Calculations on Y$_2$ZnSb$_4$ in P-4m2, tetragonal with r²SCAN+rVV10 yield a formation energy relative to the convex hull of 28 meV/atom, an energy of cohesion of 3.88 eV per atom, a Fermi-level density of states of 0.30 per eV per atom, a γ$_{bare}$ of 4.97 mJ/(mol K²), a mass density of 6.66 g/cm^3 and an E$_{form}$ (SOC) of -0.801 eV per atom. Calculations on SrRh$_4$Si$_3$ in P4/mmm, tetragonal with DFT (r2SCAN) yield a Cv (T = 50 K) of 37.6 J/(mol K), a Cv (T = 100 K) of 98.4 J/(mol K), a Cv (T = 200 K) of 157.6 J/(mol K), a Cv (T = 298 K) of 178.4 J/(mol K), a Cv (T = 600 K) of 193.6 J/(mol K) and a Cv (T = 1000 K) of 197.6 J/(mol K). Calculations on La3Co2Ge4 in C2/m with DFT (r2SCAN) yield a formation energy relative to the convex hull of 44 meV/atom, an energy of cohesion of 4.76 eV per atom, a Fermi-level density of states of 0.56 per eV per atom, a γ$_{bare}$ of 11.97 mJ/(mol K²) and a mass density of 6.79 g/cm^3. With DFT (r2SCAN), we obtain for GdCuIn in P-62m, hexagonal a formation energy relative to the convex hull of 0.0 meV/atom, an energy of cohesion of 3.89 eV per atom, a Fermi-level density of states of 0.45 per eV per atom, a γ$_{bare}$ of 3.15 mJ/(mol K²) and a mass density of 8.71 g/cm^3.